Calculated properties

DFT-r2SCAN run on RhTa3 in P4/mmm finished: colour CIELAB (L*) = 82, colour CIELAB (a*) = -1, colour CIELAB (b*) = 7, colour CIELAB (C*) = 7
DFT-r2SCAN run on Pd3RhGe4 in Pm finished: colour CIELAB (L*) = 77, colour CIELAB (a*) = -1, colour CIELAB (b*) = 0.00, colour CIELAB (C*) = 1
DFT-r2SCAN run on Mg2ZrPt3 in P-3m1 finished: colour CIELAB (L*) = 78, colour CIELAB (a*) = 5, colour CIELAB (b*) = 14, colour CIELAB (C*) = 15
DFT-r2SCAN run on Sn3AgCu4La2 in P-4m2 finished: colour CIELAB (L*) = 76, colour CIELAB (a*) = 1, colour CIELAB (b*) = 4, colour CIELAB (C*) = 4
DFT-r2SCAN run on NiFe in Pmmn finished: colour CIELAB (L*) = 82, colour CIELAB (a*) = 1, colour CIELAB (b*) = 0.00, colour CIELAB (C*) = 1
DFT-r2SCAN run on ZrRuZn11 in C2/m finished: colour CIELAB (L*) = 79, colour CIELAB (a*) = 1, colour CIELAB (b*) = 2, colour CIELAB (C*) = 3
DFT-r2SCAN run on CuLa2Ca in Cmcm finished: colour CIELAB (L*) = 84, colour CIELAB (a*) = -4, colour CIELAB (b*) = 9, colour CIELAB (C*) = 10
DFT-r2SCAN run on Ga4Rh5Ni in P4/mmm finished: colour CIELAB (L*) = 79, colour CIELAB (a*) = -1, colour CIELAB (b*) = 2, colour CIELAB (C*) = 2
DFT-r2SCAN run on GaRhNiFe in F-43m finished: colour CIELAB (L*) = 77, colour CIELAB (a*) = 1, colour CIELAB (b*) = -5, colour CIELAB (C*) = 5
DFT-r2SCAN run on Al3RhLa2 in P63/mmc finished: colour CIELAB (L*) = 80, colour CIELAB (a*) = -1, colour CIELAB (b*) = 0.00, colour CIELAB (C*) = 1
DFT-r2SCAN run on Li3WRh4 in I4/mmm finished: colour CIELAB (L*) = 83, colour CIELAB (a*) = 1, colour CIELAB (b*) = 2, colour CIELAB (C*) = 3
DFT-r2SCAN run on PdTi3N in I4/mcm finished: colour CIELAB (L*) = 75, colour CIELAB (a*) = 2, colour CIELAB (b*) = -2, colour CIELAB (C*) = 3
DFT-r2SCAN run on Ba3Zn9Al2 in Immm finished: colour CIELAB (L*) = 82, colour CIELAB (a*) = 2, colour CIELAB (b*) = 0.00, colour CIELAB (C*) = 2
r2SCAN+rVV10 run on SrAg2AlSe4 in I222 finished: colour CIELAB (L*) = 49, colour CIELAB (a*) = 3, colour CIELAB (b*) = -11, colour CIELAB (C*) = 11
DFT-r2SCAN run on K (potassium) in Im-3m finished: colour CIELAB (L*) = 97, colour CIELAB (a*) = 0.00, colour CIELAB (b*) = 2, colour CIELAB (C*) = 2
DFT-r2SCAN run on Ti3Er2Si4 in P41212 finished: colour CIELAB (L*) = 74, colour CIELAB (a*) = -1, colour CIELAB (b*) = 3, colour CIELAB (C*) = 3
DFT-r2SCAN run on Pt2YCaP2 in P-3m1 finished: colour CIELAB (L*) = 72, colour CIELAB (a*) = 2, colour CIELAB (b*) = 16, colour CIELAB (C*) = 17
r2SCAN+rVV10 run on SnSc6Te5 in C2/m finished: colour CIELAB (L*) = 65, colour CIELAB (a*) = -1, colour CIELAB (b*) = 5, colour CIELAB (C*) = 5
r2SCAN+U run on CaPd3V4O12 in R-3 finished: colour CIELAB (L*) = 58, colour CIELAB (a*) = -2, colour CIELAB (b*) = 1, colour CIELAB (C*) = 3
DFT-r2SCAN run on ZrPuB4 in P6/mmm finished: colour CIELAB (L*) = 75, colour CIELAB (a*) = 1, colour CIELAB (b*) = 3, colour CIELAB (C*) = 3
DFT-r2SCAN run on Ir3La2Si in R-3m finished: colour CIELAB (L*) = 78, colour CIELAB (a*) = 3, colour CIELAB (b*) = 0.00, colour CIELAB (C*) = 3
DFT-r2SCAN run on Ti5Fe3 in P4/mmm finished: colour CIELAB (L*) = 81, colour CIELAB (a*) = 1, colour CIELAB (b*) = 1, colour CIELAB (C*) = 1
DFT-r2SCAN run on Ru8YLa3P8 in P4/mmm finished: colour CIELAB (L*) = 72, colour CIELAB (a*) = -1, colour CIELAB (b*) = -2, colour CIELAB (C*) = 3
DFT-r2SCAN run on InZnCu4 in F-43m finished: colour CIELAB (L*) = 85, colour CIELAB (a*) = 3, colour CIELAB (b*) = -1, colour CIELAB (C*) = 3